DFT results

formula  space group  method  result
zirconium iridium germanide (Zr2IrGe2)  P4/mbm  DFT (r2SCAN)  Zr 4d partial density of states at the Fermi level per eV per Zr atom 1.01; Ir 5d partial density of states at the Fermi level per eV per Ir atom 0.61; Ge 4s partial density of states at the Fermi level per eV per Ge atom 0.021; Ge 4p partial density of states at the Fermi level per eV per Ge atom 0.099
intermetallic Nb3W13  Amm2  DFT (r2SCAN)  Nb 4d partial density of states at the Fermi level per eV per Nb atom 0.33; W 5d partial density of states at the Fermi level per eV per W atom 0.29
intermetallic Y5In2Ga  Pbam  DFT (r2SCAN)  Y 4d partial density of states at the Fermi level per eV per Y atom 0.79; In 5s partial density of states at the Fermi level per eV per In atom 0.013; In 5p partial density of states at the Fermi level per eV per In atom 0.32; Ga 4s partial density of states at the Fermi level per eV per Ga atom 0.016; Ga 4p partial density of states at the Fermi level per eV per Ga atom 0.38
Sc6Pd5In  Immm  DFT (r2SCAN)  Sc 3d partial density of states at the Fermi level per eV per Sc atom 0.71; Pd 4d partial density of states at the Fermi level per eV per Pd atom 0.20; In 5s partial density of states at the Fermi level per eV per In atom 0.047; In 5p partial density of states at the Fermi level per eV per In atom 0.47